At the r2SCAN level, CuNiSc3Si (Cmcm) shows a ρ_calc of 4.53 g/cm3, a formation energy ΔE_cp relative to the most competing phases of 53 meV per atom, a cohesive energy of 4.75 eV atom⁻¹ and a density of states at the Fermi energy of 0.64 per eV per atom.

At the r2SCAN level, LaNi4Mn3O12 (Im-3) shows a ρ_calc of 6.27 g/cm3, a formation energy ΔE_cp relative to the most competing phases of 122 meV per atom, a cohesive energy of 5.13 eV atom⁻¹ and a density of states at the Fermi energy of 0.11 per eV per atom.

At the r2SCAN level, TiYB4 (Pbam) shows a ρ_calc of 4.70 g/cm3, a formation energy ΔE_cp relative to the most competing phases of 116 meV per atom, a cohesive energy of 6.35 eV atom⁻¹ and a density of states at the Fermi energy of 0.35 per eV per atom.

According to r2SCAN, CuY2LiSe4 (R-3m) has a ρ_calc of 5.07 g/cm3, a formation energy ΔE_cp relative to the most competing phases of 21 meV per atom and a cohesive energy of 4.66 eV atom⁻¹.

According to PBE, PbLi2O2 (Fdd2) has a ρ_calc of 6.28 g/cm3, a formation energy ΔE_cp relative to the most competing phases of 117 meV per atom and a cohesive energy of 3.91 eV atom⁻¹.

At the r2SCAN+rVV10 level, TaInS2 (P2_1/m) shows a ρ_calc of 7.08 g/cm3, a formation energy ΔE_cp relative to the most competing phases of 103 meV per atom, a cohesive energy of 5.20 eV atom⁻¹ and a density of states at the Fermi energy of 0.43 per eV per atom.

At the r2SCAN+rVV10 level, CsGeBr3 (P4mm) shows a ρ_calc of 4.39 g/cm3, a formation energy ΔE_cp relative to the most competing phases of 5 meV per atom and a cohesive energy of 3.09 eV atom⁻¹.

According to r2SCAN, Al6Cu4ScSi2 (Immm) has a ρ_calc of 4.58 g/cm3, a cohesive energy of 4.04 eV atom⁻¹ and a density of states at the Fermi energy of 0.359 per eV per atom.

According to r2SCAN, WGdC2 (Pnma) has a ρ_calc of 11.42 g/cm3, a cohesive energy of 7.13 eV atom⁻¹ and a density of states at the Fermi energy of 0.30 per eV per atom.

According to r2SCAN+rVV10, Na2ZnS2 (P-42m) has a ρ_calc of 2.59 g/cm3, a formation energy ΔE_cp relative to the most competing phases of 171 meV per atom and a cohesive energy of 3.03 eV atom⁻¹.

According to r2SCAN+U, Co2SiO4 (I-42d) has a ρ_calc of 4.32 g/cm3 and a formation energy ΔE_cp relative to the most competing phases of 9 meV per atom. When Co2SiO4 (olivine, Pnma) is measured, the density is 4.702 g/cm³ (298 K, X-ray).

At the r2SCAN+U+rVV10 level, MnO2H (P2_1) shows a ρ_calc of 4.41 g/cm3. Measurements on MnO2H (phase not stated) find a density of 4.3 g/cm³.

According to r2SCAN+U, Ti2NiO5 (Cmc2_1) has a ρ_calc of 4.29 g/cm3 and a formation energy ΔE_cp relative to the most competing phases of 44 meV per atom.

According to r2SCAN, MgCa2N (P6_3/mmc) has a ρ_calc of 2.05 g/cm3, a formation energy ΔE_cp relative to the most competing phases of 59 meV per atom, a cohesive energy of 3.30 eV atom⁻¹ and a density of states at the Fermi energy of 0.32 per eV per atom.

According to r2SCAN+rVV10, Bi4Ag3La3 (I-43d) has a ρ_calc of 9.44 g/cm3, a formation energy ΔE_cp relative to the most competing phases of 38 meV per atom and a cohesive energy of 4.00 eV atom⁻¹.

According to r2SCAN, Sr2VO5H (P2_1/c) has a ρ_calc of 4.05 g/cm3 and a cohesive energy of 5.57 eV atom⁻¹.

According to r2SCAN+rVV10, Co4I3Br9 (R32) has a ρ_calc of 4.28 g/cm3, a formation energy ΔE_cp relative to the most competing phases of 119 meV per atom and a cohesive energy of 2.69 eV atom⁻¹.

At the r2SCAN level, Ni2Be12C3 (I4/mmm) (no spin) shows a ρ_calc of 3.42 g/cm3, a cohesive energy of 4.83 eV atom⁻¹ and a density of states at the Fermi energy of 0.08 per eV per atom.

At the PBE level, Heusler InAu2Y shows a ρ_calc of 11.54 g/cm3, a formation energy ΔE_cp relative to the most competing phases of -28 meV per atom, a cohesive energy of 3.87 eV atom⁻¹ and a density of states at the Fermi energy of 0.43 per eV per atom.

According to r2SCAN, TaO3 (Pm-3m) has a ρ_calc of 6.28 g/cm3, a cohesive energy of 6.52 eV atom⁻¹ and a density of states at the Fermi energy of 0.394 per eV per atom.

According to r2SCAN, CaZr3Co2Si4 (Cm) has a ρ_calc of 5.42 g/cm3, a formation energy ΔE_cp relative to the most competing phases of 93 meV per atom, a cohesive energy of 5.45 eV atom⁻¹ and a density of states at the Fermi energy of 0.47 per eV per atom.

At the rev-vdW-DF2 level, Hg3Te2I2 (R32) shows a ρ_calc of 7.14 g/cm3 and a formation energy ΔE_cp relative to the most competing phases of 26 meV per atom. In the lab, Hg3Te2I2 (monoclinic, C2/c) shows a density of 7.508 g/cm³ (calculated from X-ray cell).

According to r2SCAN, LuPt2In (Fm-3m) has a ρ_calc of 15.18 g/cm3, a formation energy ΔE_cp relative to the most competing phases of 40 meV per atom, a cohesive energy of 5.54 eV atom⁻¹ and a density of states at the Fermi energy of 0.40 per eV per atom.

At the r2SCAN level, PdBa (Pm-3m) shows a ρ_calc of 6.98 g/cm3, a cohesive energy of 3.58 eV atom⁻¹ and a density of states at the Fermi energy of 0.055 per eV per atom.

According to r2SCAN, Mo6Tl2Te3S3 (P-62m) (nonmagnetic calculation) has a ρ_calc of 7.13 g/cm3 and a cohesive energy of 4.35 eV atom⁻¹.

At the r2SCAN level, PtCu3Al8 (Pm-3m) shows a ρ_calc of 5.17 g/cm3, a formation energy ΔE_cp relative to the most competing phases of 0 meV per atom, a cohesive energy of 4.24 eV atom⁻¹ and a density of states at the Fermi energy of 0.29 per eV per atom.

According to r2SCAN, VMgS2 (R-3m) has a ρ_calc of 3.43 g/cm3, a formation energy ΔE_cp relative to the most competing phases of 61 meV per atom and a cohesive energy of 4.51 eV atom⁻¹.

At the r2SCAN level, Zn2Mg3Ba (P6/mmm) shows a ρ_calc of 3.75 g/cm3, a formation energy ΔE_cp relative to the most competing phases of 21 meV per atom, a cohesive energy of 1.82 eV atom⁻¹ and a density of states at the Fermi energy of 0.61 per eV per atom.

At the r2SCAN+rVV10 level, TlCuSe (Pnma) shows a ρ_calc of 8.37 g/cm3, a formation energy ΔE_cp relative to the most competing phases of 16 meV per atom and a cohesive energy of 3.36 eV atom⁻¹.

At the r2SCAN level, CdSiP2 chalcopyrite shows a ρ_calc of 3.96 g/cm3, a formation energy ΔE_cp relative to the most competing phases of -114 meV per atom and a cohesive energy of 3.42 eV atom⁻¹. In experiments on it, the density is 4 g/cm³ (chalcopyrite).

According to r2SCAN, TiMn (Pm-3m) has a ρ_calc of 6.16 g/cm3, a formation energy ΔE_cp relative to the most competing phases of -21 meV per atom, a cohesive energy of 4.08 eV atom⁻¹ and a density of states at the Fermi energy of 0.89 per eV per atom.

According to r2SCAN, RbHgF4 (I41/amd) has a ρ_calc of 5.51 g/cm3, a formation energy ΔE_cp relative to the most competing phases of 34 meV per atom and a cohesive energy of 2.68 eV atom⁻¹.